the Y-Ni-Cd compound Y3NiCd2 [P-3m1] (in the Y3PtCd2 lattice) was studied in PBEsol+DMFT, where its Sommerfeld parameter γ equals 10.308 mJ/(mol K²). Within PBEsol+DMFT, Nb2WS6 [C2/m] is found to have a Sommerfeld parameter γ of 5.931 mJ/(mol K²). hafnium chromium arsenide (HfCrAs) [P-62m] was studied in PBEsol+DMFT, where its Sommerfeld parameter γ equals 7.065 mJ/(mol K²). Within PBEsol+DMFT, RuSF [P3m1] is found to have a Sommerfeld parameter γ of 10.950 mJ/(mol K²). Ag4CuNiAl2Te8 [C2] was studied in PBEsol+DMFT, where its Sommerfeld parameter γ equals 32.27 mJ/(mol K²). Within PBEsol+DMFT, Nb4W5 [I4/mmm] (+2.4% uniaxial strain along [110]) is found to have a Sommerfeld parameter γ of 12.456 mJ/(mol K²). Within PBEsol+DMFT, the Ta-W-Co compound Ta6WCo5 [Immm] (remark: not the ground state) is found to have a Sommerfeld parameter γ of 77.76 mJ/(mol K²). Within PBEsol+DMFT, a slab cut parallel to the (110) plane of Ir-Co compound Ir2Co (approximately 9 Å thick, {100} in cubic notation) is found to have a Sommerfeld parameter γ of 18.537 mJ/(mol K²).